{"formula": "β-Si3N4", "case": "cadmium replacing silicon", "xc": "HSE06", "remark": "further charges may be stable", "transition level above valence band (0/-1) [eV]": 0.78, "transition level below conduction band (0/-1) [eV]": 4.99, "transition level above valence band (-1/-2) [eV]": 1.48, "transition level below conduction band (-1/-2) [eV]": 4.29}
{"formula": "beta-Ga2O3", "sg": "C2/m", "case": "lithium replacing gallium next to calcium replacing gallium", "xc": "HSE06", "transition level above valence band (0/-1) [eV]": 1.65, "transition level below conduction band (0/-1) [eV]": 2.54, "transition level above valence band (-1/-2) [eV]": 2.20, "transition level below conduction band (-1/-2) [eV]": 1.99, "transition level above valence band (-2/-3) [eV]": 2.60, "transition level below conduction band (-2/-3) [eV]": 1.59}
{"formula": "amorphous La2O3", "case": "Sr on La's site, mean over sites", "xc": "HSE06", "remark": "this method failed its lab check; a learned potential made the glass", "transition level above valence band (0/-1) [eV]": 0.81, "transition level below conduction band (0/-1) [eV]": 3.95}
{"formula": "wurtzite AlAs", "sg": "P6_3mc", "case": "hydrogen in an interstitial position", "xc": "r2SCAN with HSE06 band edges", "transition level above valence band (+1/-1) [eV]": 0.90, "transition level below conduction band (+1/-1) [eV]": 1.49}